formula, space group, functional, result, measured
Mg14AlSi, Amm2, r2SCAN, energy above hull 82 meV/atom; cohesive energy 1.97 eV/atom; states at Fermi level 0.37 per eV per atom; unenhanced Sommerfeld coefficient 13.9 mJ/(mol K²); density 1.92 g/cm³, -
RbAuSe2O8, "C2/m, no. 12", r2SCAN, isochoric heat capacity (50 K) 66 J/(mol K); isochoric heat capacity (100 K) 121 J/(mol K); isochoric heat capacity (200 K) 186 J/(mol K); isochoric heat capacity (298 K) 223 J/(mol K); isochoric heat capacity (600 K) 272 J/(mol K); isochoric heat capacity (1000 K) 288 J/(mol K), -
ErRu2Ge2, I4/mmm, r2SCAN, vibrational entropy (50 K) 20.0 J/(mol K); vibrational entropy (100 K) 59.0 J/(mol K); vibrational entropy (200 K) 124.0 J/(mol K); vibrational entropy (298 K) 168.5 J/(mol K); vibrational entropy (600 K) 252.5 J/(mol K); vibrational entropy (1000 K) 315.5 J/(mol K), -
In2Ni2CoSc5, "P4/mbm, no. 127", r2SCAN, energy above hull 90 meV/atom; cohesive energy 4.30 eV/atom; states at Fermi level 0.61 per eV per atom; unenhanced Sommerfeld coefficient 14.3 mJ/(mol K²); density 5.60 g/cm³, -
ZnLa5Ge3, "P6_3/mcm, no. 193", r2SCAN, energy above hull 118 meV/atom; cohesive energy 4.35 eV/atom; states at Fermi level 0.71 per eV per atom; unenhanced Sommerfeld coefficient 14.94 mJ/(mol K²); density 6.45 g/cm³, -
GaPd7Ca2P3, "I-4m2, no. 119", r2SCAN, energy above hull 0.0 meV/atom; cohesive energy 4.39 eV/atom; states at Fermi level 0.41 per eV per atom; unenhanced Sommerfeld coefficient 12.7 mJ/(mol K²); density 7.52 g/cm³, -
sulvanite VCu3S4, -, r2SCAN, isochoric heat capacity (50 K) 40.8 J/(mol K); isochoric heat capacity (100 K) 94.4 J/(mol K); isochoric heat capacity (200 K) 153.6 J/(mol K); isochoric heat capacity (298 K) 176.0 J/(mol K); isochoric heat capacity (600 K) 192.8 J/(mol K); isochoric heat capacity (1000 K) 196.8 J/(mol K), -
GdCoOsSi2, I-4m2, r2SCAN, energy above hull 0.0 meV/atom; cohesive energy 5.99 eV/atom; states at Fermi level 0.37 per eV per atom; unenhanced Sommerfeld coefficient 4.35 mJ/(mol K²); density 9.69 g/cm³; formation energy with spin-orbit coupling -0.740 eV/atom, -
ZrGeF6, P2/c, r2SCAN+rVV10, vibrational entropy (50 K) 16.8 J/(mol K); vibrational entropy (100 K) 54.4 J/(mol K); vibrational entropy (200 K) 132.8 J/(mol K); vibrational entropy (298 K) 195.2 J/(mol K); vibrational entropy (600 K) 322.4 J/(mol K); vibrational entropy (1000 K) 421.6 J/(mol K), -
Ag3AsSe4, "Pmn2_1, no. 31", "r2SCAN, harmonic, at constant volume", harmonic heat capacity at 298 K by r2SCAN 192.0 J/(mol K), -
In3Ag2RhMg3, "P-62m, no. 189", r2SCAN, energy above hull 18 meV/atom; cohesive energy 2.89 eV/atom; states at Fermi level 0.28 per eV per atom; unenhanced Sommerfeld coefficient 5.85 mJ/(mol K²); density 7.00 g/cm³, -
Ni8La16O33, "I-4, no. 82", r2SCAN+U, energy above hull 15 meV/atom; states at Fermi level 0.04 per eV per atom; unenhanced Sommerfeld coefficient 5.7 mJ/(mol K²); density 6.99 g/cm³, -
Pt4Sr3Si2, "C2/m, no. 12", r2SCAN, energy above hull 47 meV/atom; cohesive energy 5.16 eV/atom; states at Fermi level 0.35 per eV per atom; unenhanced Sommerfeld coefficient 7.47 mJ/(mol K²); density 8.96 g/cm³; formation energy with spin-orbit coupling -0.970 eV/atom, -
Ba2Pt4Ge3Bi, "P-4m2, no. 115", r2SCAN, energy above hull 70 meV/atom; cohesive energy 4.81 eV/atom; states at Fermi level 0.47 per eV per atom; unenhanced Sommerfeld coefficient 11.2 mJ/(mol K²); density 11.08 g/cm³; formation energy with spin-orbit coupling -0.702 eV/atom, -
Hf3TiC2N2, P4mm, PBEsol+DMFT, electronic heat capacity coefficient γ 5.128 mJ/(mol K²), -
InAl2GaCo3, "C2/m, no. 12", PBEsol+DMFT, electronic heat capacity coefficient γ 22.239 mJ/(mol K²), -
NiGe3P4, "I-42m, no. 121", r2SCAN, energy above hull 7 meV/atom; cohesive energy 3.90 eV/atom; states at Fermi level 0.01 per eV per atom; unenhanced Sommerfeld coefficient 0.16 mJ/(mol K²); density 4.42 g/cm³, -
AlBe4Pd, "F-43m, no. 216", r2SCAN, energy above hull 0.0 meV/atom; cohesive energy 4.19 eV/atom; states at Fermi level 0.17 per eV per atom; unenhanced Sommerfeld coefficient 2.46 mJ/(mol K²); density 4.75 g/cm³, -
GaPt9Mn2, "P4/mmm, no. 123", r2SCAN, energy above hull 11 meV/atom; cohesive energy 5.53 eV/atom; states at Fermi level 0.75 per eV per atom; unenhanced Sommerfeld coefficient 21.1 mJ/(mol K²); density 17.92 g/cm³; formation energy with spin-orbit coupling -0.466 eV/atom, -
Ga2Zn4Hf3, "C2/m, no. 12", r2SCAN, energy above hull 1 meV/atom; cohesive energy 3.81 eV/atom; states at Fermi level 0.34 per eV per atom; unenhanced Sommerfeld coefficient 7.20 mJ/(mol K²); density 10.45 g/cm³; formation energy with spin-orbit coupling -0.401 eV/atom, -
NpInTl2S4, "P2/m, no. 10", r2SCAN+rVV10, energy above hull 52 meV/atom; cohesive energy 4.13 eV/atom; states at Fermi level 0.12 per eV per atom; unenhanced Sommerfeld coefficient 2.24 mJ/(mol K²); density 7.20 g/cm³; formation energy with spin-orbit coupling -0.985 eV/atom, -
AlB12C6N10, "Amm2, no. 38", "r2SCAN+rVV10, harmonic, at constant volume", harmonic heat capacity at 298 K by r2SCAN 290 J/(mol K), -
Ag2MgY, "Fm-3m, no. 225", r2SCAN, energy above hull 0.0 meV/atom; cohesive energy 3.19 eV/atom; states at Fermi level 0.65 per eV per atom; unenhanced Sommerfeld coefficient 6.16 mJ/(mol K²); density 6.47 g/cm³, -
PtSe, "P4_2/mmc, no. 131", PBEsol, lowest optical phonon at the zone centre (negative if imaginary) 90.21 cm⁻¹; mean linear thermal expansion coefficient at 300 K 3.396 10⁻⁶/K; mean Grüneisen parameter at 300 K 0.617; heat capacity at constant pressure at 300 K 46.92 J/(mol K); entropy at 298.15 K 70.62 J/(mol K), -
RhCa4Ba, "C2/c, no. 15", r2SCAN, energy above hull 41 meV/atom; cohesive energy 2.80 eV/atom; states at Fermi level 0.69 per eV per atom; unenhanced Sommerfeld coefficient 9.72 mJ/(mol K²); density 2.81 g/cm³, -
CrFeB2, Amm2, r2SCAN, energy above hull 0.0 meV/atom; cohesive energy 5.48 eV/atom; states at Fermi level 0.33 per eV per atom; unenhanced Sommerfeld coefficient 3.08 mJ/(mol K²); density 6.54 g/cm³, -
B1 scandium arsenide (ScAs), -, r2SCAN, energy above hull 0.0 meV/atom; cohesive energy 5.04 eV/atom; states at Fermi level 0.11 per eV per atom; unenhanced Sommerfeld coefficient 0.50 mJ/(mol K²); density 4.85 g/cm³, cohesive energy = 227 kcal/mol (six-coordinate structure)
NiNb2Se6, "C2/m, no. 12", r2SCAN+rVV10, energy above hull 14 meV/atom; cohesive energy 4.64 eV/atom; states at Fermi level 0.20 per eV per atom; unenhanced Sommerfeld coefficient 4.23 mJ/(mol K²); density 6.09 g/cm³, -
La2TaVN5, P21, r2SCAN, energy above hull 49 meV/atom; cohesive energy 6.41 eV/atom; states at Fermi level 0.09 per eV per atom; unenhanced Sommerfeld coefficient 1.89 mJ/(mol K²); density 7.74 g/cm³; formation energy with spin-orbit coupling -1.471 eV/atom, -
CuAgTl2Br6, "P2_1/c, no. 14", r2SCAN+U+rVV10, energy above hull 29 meV/atom; states at Fermi level 0.21 per eV per atom; unenhanced Sommerfeld coefficient 4.9 mJ/(mol K²); density 6.30 g/cm³; formation energy with spin-orbit coupling -0.572 eV/atom, -
NiV3C, "P2_1/m, no. 11", r2SCAN, energy above hull 118 meV/atom; cohesive energy 5.57 eV/atom; states at Fermi level 0.77 per eV per atom; unenhanced Sommerfeld coefficient 9.10 mJ/(mol K²); density 6.56 g/cm³, -
Co3V4Nb2N3, "C2/c, no. 15", r2SCAN, energy above hull 78 meV/atom; cohesive energy 5.74 eV/atom; states at Fermi level 0.67 per eV per atom; unenhanced Sommerfeld coefficient 19.0 mJ/(mol K²); density 7.57 g/cm³, -